Computed values

triclinic magnesium titanium nitride (Mg4TiN4) (space group P-1, No. 2), p-type carriers by r2SCAN with spin–orbit coupling -> Seebeck coefficient at room temperature and a carrier concentration of 1e+18 cm⁻³ 700 μV K⁻¹, Seebeck coefficient at room temperature and a carrier concentration of 1e+19 cm⁻³ 502 μV K⁻¹, Seebeck coefficient at room temperature and a carrier concentration of 1e+20 cm⁻³ 307 μV K⁻¹, Seebeck coefficient at room temperature and a carrier concentration of 1e+21 cm⁻³ 130 μV K⁻¹
a-Hf0.6P0.4O2.2 gate dielectric on Si by r2SCAN with hybrid band edges (remark: a learned potential made the glass; this method failed its lab check) -> electron tunneling barrier 2.097 eV, hole tunneling barrier 4.358 eV